compound & space group & case & functional & remark & result \\
\hline
cubic Ga$_{12}$GeY$_4$ & Im$\bar{3}$m & - & DFT (r2SCAN) & - & 4d orbital population per Y atom (occupied states) 2.2; centroid of the occupied Y 4d PDOS (E$_F$ = 0) -2.64 eV; 4s orbital population per Ga atom (occupied states) 1.1; centroid of the occupied Ga 4s PDOS (E$_F$ = 0) -6.21 eV; 4p orbital population per Ga atom (occupied states) 2.0; centroid of the occupied Ga 4p PDOS (E$_F$ = 0) -3.60 eV \\
orthorhombic BaLa$_2$NiO$_5$ & Immm & - & r2SCAN+U & - & effective mass of electrons 0.94 m0 \\
triclinic C$_{13}$H$_{13}$FN$_2$OS & P$\bar{1}$ & - & r2SCAN+rVV10 & - & energy above the convex hull 215 meV per atom; E$_{coh}$ per atom 4.92 eV atom⁻¹; calculated density 1.37 g cm⁻³ \\
trigonal Cd$_2$Cu$_2$Sb$_4$Sr$_3$ & P$\bar{3}$m1 & - & r2SCAN+rVV10 & - & energy above the convex hull 12 meV per atom; E$_{coh}$ per atom 3.27 eV atom⁻¹; calculated density 6.03 g cm⁻³; formation energy per atom including spin-orbit coupling -0.730 eV atom⁻¹ \\
orthorhombic In$_2$Se$_4$Sr & Fddd & Se vacancy (VSe), Wyckoff position 32h (0.0, 0.09, 0.5), at the chemical potential limit most favourable to the defect & r2SCAN+rVV10 with HSE06 band edges & further charges may be stable & ΔE$_f$(q = +2) with the Fermi energy at the VBM -0.76 eV; ΔE$_f$(q = +1) with the Fermi energy at the VBM 0.63 eV; ΔE$_f$(q = 0) with the Fermi energy at the VBM 1.46 eV; ΔE$_f$(q = -1) with the Fermi energy at the VBM 3.81 eV; ΔE$_f$(q = -2) with the Fermi energy at the VBM 6.41 eV \\
trigonal Ge$_7$Ta$_{10}$ & P$\bar{3}$1m & - & DFT (r2SCAN) & - & density of states at the Fermi level 0.46 per eV per atom \\
Hf2Sn4Ta2O13 & C2221 & - & DFT (r2SCAN) & - & calculated density 7.64 g cm⁻³; energy relative to the most stable decomposition products 62 meV per atom; E$_{coh}$ per atom 6.34 eV atom⁻¹ \\
N replacing As or P at the interface of In$_{0.5}$Ga$_{0.5}$As grown on InP(001) & - & 1.43·10¹⁴ at./cm² & hybrid DFT (HSE06) & - & ΔE (substituting for P in bulk InP, relative to the main interface site) 0.01 eV; relative energy E$_{rel}$ at the phosphorus site in the 4th atomic plane of InP (main interface site as reference) 0.00 eV; energy difference ΔE (P site in the 2nd InP atomic plane minus main interfacial site) 0.01 eV; ΔE (substituting for As in bulk In$_{0.5}$Ga$_{0.5}$As, relative to the main interface site) 0.09 eV \\
rhombohedral CGeTi$_2$ & R$\bar{3}$m & W on the Ti site (WTi), 1/14 substitution & DFT (LDA) & - & density of electronic states g(E) within roughly 0.4 eV on either side of the Fermi level 0.568 states/eV per atom \\
orthorhombic Na$_3$PtSb$_2$ & Immm & - & r2SCAN+rVV10 & - & CIE L* 67; a* -5; b* (CIELAB color) -2; colour coordinate C* (CIELAB) 5 \\
trigonal Co$_2$La$_3$O$_9$Sc & P$\bar{3}$m1 & - & r2SCAN+U & - & K$_0$ 194 GPa \\
rhombohedral P$_2$Pb$_2$Sr & R$\bar{3}$m & - & r2SCAN+rVV10 & - & 6s orbital population per Pb atom (occupied states) 1.8; occupied Pb 6s band center relative to the valence band maximum -8.44 eV; 6p orbital population per Pb atom (occupied states) 2.0; 3p orbital population per P atom (occupied states) 4.1; occupied P 3p band center relative to the valence band maximum -2.74 eV \\
CoAuF5 & C2/c & - & r2SCAN+U & - & size of the spin moment per cobalt atom with spin-orbit interaction included 2.60 μB \\
cubic Cr$_2$Ta & Fd$\bar{3}$m & - & optB88-vdW & - & density of electronic states g(E) within roughly 0.2 eV on either side of the Fermi level 1.079 states/eV per atom \\
Cu2V3W(PO4)6 & P1 & - & r2SCAN+U & - & average net Bader charge per Cu atom 1.14 e; average net Bader charge per V atom 2.14 e; average net Bader charge per W atom 3.07 e; average net Bader charge per P atom 3.90 e; average net Bader charge per O atom -1.47 e \\
cubic Cl$_2$Sr & - & electrons & HSE06 + spin-orbit coupling & - & maximum PF/τ at 300 K with a Seebeck coefficient of at least 100 μV/K in magnitude 8.4 ×10¹⁰ W/(m K² s) \\
RbGaBr6 & P1 & - & DFT-PBEsol & - & formation energy from the elements -1.1 eV atom⁻¹ \\
monoclinic Al$_2$GaLa$_2$ & C2/m & - & DFT (r2SCAN) & - & 4p orbital population per Ga atom (occupied states) 2.3; centroid of the occupied Ga 4p PDOS (E$_F$ = 0) -2.07 eV; 3p orbital population per Al atom (occupied states) 2.1; centroid of the occupied Al 3p PDOS (E$_F$ = 0) -1.85 eV \\
hexagonal Lu$_5$Tl$_3$ & P6$_3$/mcm & - & DFT (r2SCAN) & - & wavelength of the reflectance dip 620 nm; R$_{min}$ at the reflectivity dip 52 % \\
skutterudite CeP$_{12}$Ru$_4$ & - & (110) facet, P termination above 2 P, from the bulk band edges & DFT (r2SCAN) & - & valence band maximum below the vacuum level 4.9 eV \\
Ba4SbS2 & Cmcm & - & r2SCAN+rVV10 & - & elastic modulus c$_{11}$ 66.0 GPa; elastic modulus c$_{12}$ 25.0 GPa; elastic modulus c$_{13}$ 20.2 GPa; elastic modulus c$_{22}$ 46.5 GPa; elastic modulus c$_{23}$ 23.7 GPa; elastic modulus c$_{33}$ 51.9 GPa \\
orthorhombic O$_5$RhScSr$_2$ & Cmc2$_1$ & - & DFT (r2SCAN) & - & m*$_h$,a 2.1 m0; hole effective mass along [010] 18 m0; hole effective mass along the c axis 34 m0 \\
VNiRuIr & Pmmm & - & DFT (r2SCAN) & - & Ni NQCC (absolute value) 2.80 MHz; highest zero-field quadrupole resonance frequency of the Ni nuclei 1.45 MHz; EFG tensor eigenvalue V$_{zz}$ for Ru 5.71 ×10²¹ V/m²; EFG asymmetry (Ru) 0.39; Ru NQCC (absolute value) 63.5 MHz; highest zero-field quadrupole resonance frequency of the Ru nuclei 18.5 MHz \\
monoclinic B$_6$Fe$_3$Tb$_4$ & C2/m & - & DFT (r2SCAN) & - & K$_0$ 102 GPa \\
tetragonal Au$_4$Mg$_2$PdZn & P4/mmm & - & DFT (r2SCAN) & - & unscreened free-electron (Drude) plasma energy 7.45 eV; lowest of the three principal unscreened plasma energies 6.95 eV; localized surface plasmon resonance quality factor −ε$_1$/ε$_2$ at 633 nm 0.98; solar energy absorption of an opaque layer 23 %; fraction of daylight transmitted by a 10-nm-thick film 32 %; hyperbolic bandwidth 0.00 eV \\
tetragonal AuGa$_4$Ge$_3$Sr$_2$ & P$\bar{4}$m2 & - & DFT (r2SCAN) & - & ε$_2$^inter(3 eV) 16; ε$_2$^inter(5 eV) 6.3 \\
hexagonal Mg$_2$Pd$_3$Zr$_3$ & P6$_3$/mcm & - & DFT (r2SCAN) & - & plasma energy ħω_p 2.9 eV; RMS Fermi speed 0.23 ×10⁶ m/s; logarithmic average phonon frequency ω$_{log}$ 12 meV; coupling-weighted RMS phonon energy 14 meV; electron-phonon coupling constant λ times mean square phonon energy 200 meV²; phonon energy at which the cumulative electron-phonon coupling λ(ω) reaches half its total 14 meV \\
cubic Cr$_4$CuSe$_8$Zn & F$\bar{4}$3m & (110) facet, CuZnCr$_2$Se$_4$ termination above 2 Se and, on the other side, 2 Se termination above 2 Cr & DFT (r2SCAN) & - & mean surface excess energy per unit area 0.80 J/m²; half the trace of the mean surface stress tensor (tensile positive) 0.4 N/m \\
cubic ZrRh$_3$ (110)/orthorhombic PtSi (101) & - & - & r2SCAN+rVV10 & - & work of separation 4.26 J/m²; smallest cross-interface atomic separation 2.22 Å; work function of ZrRh$_3$ minus that of PtSi -0.607 eV \\
cubic AsCa$_3$Cl$_3$ & Pm$\bar{3}$m & S on the Cl site (SCl), at the allowed chemical potentials that minimize its formation energy & r2SCAN+rVV10 with HSE06 band edges & further charges may be stable & ΔH$_f$ (E$_F$ = E$_{VBM}$ + E$_g$/2) 0.79 eV \\
4H-CSi & - & Cr on the C site (CrC), Wyckoff position 2a (0, 0, 0.19) & DD-RSH-CAM & further charges may be stable & zero-phonon transition energy for hole capture by the q = 0 defect 2.60 eV; relaxation energy E$_{rel}$ (hole capture, initial charge 0) 0.37 eV; average vibrational quantum for hole capture by a center of charge 0 64 meV; lower bound on the HR factor for hole capture at charge 0 5.7; classical activation barrier to radiationless hole capture at a centre of charge 0 3.40 eV; peak emission energy E$_{em}$ for hole capture at charge 0 (if radiative) 2.24 eV \\
tetragonal AuCu$_2$S$_4$Si & I$\bar{4}$2m & - & DFT (r2SCAN) & - & 3d orbital population per Cu atom (occupied states) 9.7; centroid of the occupied Cu 3d PDOS (E$_F$ = 0) -2.02 eV; 5d orbital population per Au atom (occupied states) 9.6; centroid of the occupied Au 5d PDOS (E$_F$ = 0) -3.58 eV; 3p orbital population per Si atom (occupied states) 2.2; 3p orbital population per S atom (occupied states) 4.7 \\